We ran r²SCAN on FrSeO2F (P21/m, #11) and found that its energy above hull is 0.0 meV/atom, its density is 4.85 g/cm³ and its formation energy with spin-orbit coupling is -1.622 eV/atom.
When Ag2CdSiTeS3 (Cm, #8) is calculated with r²SCAN, the energy above hull is 72 meV/atom, the cohesive energy is 3.29 eV/atom, the density is 4.98 g/cm³ and the formation energy with spin-orbit coupling is -0.456 eV/atom.
When Rb2CoNpO6 (I4/mmm, #139) is calculated with r2SCAN+U, the energy above hull is 108 meV/atom, the density is 6.01 g/cm³ and the formation energy with spin-orbit coupling is -2.187 eV/atom.
When K2VI5 (C2, #5) is calculated with r2SCAN+U+rVV10, the energy above hull is 91 meV/atom, the density is 3.50 g/cm³ and the formation energy with spin-orbit coupling is -1.038 eV/atom.
We ran r²SCAN on AgMg2InS4 (I-42m, #121) and found that its energy above hull is 15 meV/atom, its cohesive energy is 3.67 eV/atom and its density is 3.51 g/cm³.
We ran r2SCAN+rVV10 on Tl3YBi2S6 (C2/m, #12) and found that its energy above hull is 0.0 meV/atom, its cohesive energy is 3.83 eV/atom, its density is 6.86 g/cm³ and its formation energy with spin-orbit coupling is -0.819 eV/atom.
When C14H12CdO8S (P2/c, #13) is calculated with r2SCAN+rVV10, the energy above hull is 198 meV/atom, the cohesive energy is 5.03 eV/atom and the density is 2.08 g/cm³.
When Li6WP4 (P63mc, #186) is calculated with r²SCAN, the energy above hull is 9 meV/atom, the cohesive energy is 3.50 eV/atom, the density is 2.99 g/cm³ and the formation energy with spin-orbit coupling is -0.681 eV/atom.
When AgPb2Br5 (C2/c, #15) is calculated with r2SCAN+rVV10, the energy above hull is 0.0 meV/atom, the cohesive energy is 3.00 eV/atom, the density is 6.62 g/cm³ and the formation energy with spin-orbit coupling is -0.825 eV/atom.
When ordered Cs3AuBr1.5Cl0.5 (C2/m, #12) is calculated with r2SCAN+rVV10, the energy above hull is 67 meV/atom, the cohesive energy is 2.96 eV/atom, the density is 4.45 g/cm³ and the formation energy with spin-orbit coupling is -1.438 eV/atom.
When C12H14Cl2N6O4 (P-1, #2) is calculated with r2SCAN+rVV10, the energy above hull is 366 meV/atom, the cohesive energy is 4.61 eV/atom and the density is 1.64 g/cm³.
When LaAlO3 (Imma, #74) is calculated with r²SCAN, the energy above hull is 0.0 meV/atom, the cohesive energy is 6.83 eV/atom and the density is 6.51 g/cm³. As measured, LaAlO3 (perovskite, R-3c) has a density of 6.532 g/cm³ (from unit-cell volume).
We ran r²SCAN on Na5Er4Si4O16F (I-4, #82) (remark: 4f levels left out) and found that its energy above hull is 3 meV/atom and its density is 5.53 g/cm³.
When Ca4PNSe (Cmcm, #63) is calculated with r²SCAN, the energy above hull is 35 meV/atom, the cohesive energy is 4.24 eV/atom and the density is 2.96 g/cm³.
We ran r²SCAN on Ni2Pt6B (Fm-3m, #225) and found that its energy above hull is 97 meV/atom, its cohesive energy is 5.59 eV/atom, its density is 17.05 g/cm³ and its formation energy with spin-orbit coupling is -0.065 eV/atom.
We ran r²SCAN on CaPO3 (P21/c) and found that its energy above hull is 107 meV/atom, its cohesive energy is 5.64 eV/atom and its density is 2.57 g/cm³.